Compound & Space group & Method & Result \\
\hline
La2Ni2Ga & Immm & PBEsol+U & unit-cell volume (Z = 2) 196.9 Å³ \\
orthorhombic HfPd₂Cu & Pmmn & PBEsol & unit-cell volume (8 atoms) 120.1 Å³ \\
monoclinic NaTbO₂ & C2 & r²SCAN & unit-cell volume 325.4 Å³; number of atoms in the cell 24; volume per atom 13.56 Å³ \\
orthorhombic MnNiP & Pnma & r²SCAN & unit-cell volume (12 atoms) 142.9 Å³ \\